{"formula": "monoclinic intermetallic MgFe3Al9", "sg": "C2/m, No. 12", "xc": "r²SCAN", "states at the Fermi level [per eV per atom]": 0.37}
{"formula": "SrBe2N2", "sg": "I4/mcm", "case": "Li on Be's site, in the growth that favours it most", "xc": "r2SCAN with HSE06 band edges", "remark": "further charges may be stable", "formation energy with Fermi level in mid gap [eV]": 1.33}